1. hexagonal titanium(10-10) on top of rock-salt sodium iodide (100): r2SCAN+rVV10 shortest nearest-neighbor distance across the interface 2.88 Å, interface dipole potential step ΔV 1.20 eV
2. Na3RhCl6 (space group P-31c), electrons as charge carriers: r2SCAN + SOC (remark: The electrons are so heavy that they may hop rather than move in bands, which the calculation assumes) Seebeck coefficient at 900 K and a carrier concentration of 1e+18 cm⁻³ -793 μV K⁻¹, Seebeck coefficient at 900 K and a carrier concentration of 1e+19 cm⁻³ -594 μV K⁻¹, Seebeck coefficient at 900 K and a carrier concentration of 1e+20 cm⁻³ -396 μV K⁻¹, Seebeck coefficient at 900 K and a carrier concentration of 1e+21 cm⁻³ -196 μV K⁻¹